{"formula": "LaYCu3", "sg": "Cmcm", "xc": "r²SCAN", "principal EFG component Vzz at the La site [×10²¹ V/m²]": 3.17, "asymmetry parameter of the electric field gradient at La": 0.16, "modulus of the lanthanum nuclear quadrupole coupling e²Qq/h [MHz]": 15.8, "La NQR frequency ν_NQR (highest line) [MHz]": 3.38, "principal EFG component Vzz at the Y site [×10²¹ V/m²]": -1.40, "asymmetry parameter of the electric field gradient at Y": 0.54}
{"formula": "CaAgSn2", "sg": "P4/mmm", "xc": "r²SCAN", "principal EFG component Vzz at the Sn site [×10²¹ V/m²]": 15.1, "asymmetry parameter of the electric field gradient at Sn": 0.47}